{"compound": "KVCl6", "space_group": "I-4", "system": "(101) face", "method": "r²SCAN+rVV10", "remark": "may be polar", "surface energy [J/m²]": 0.17}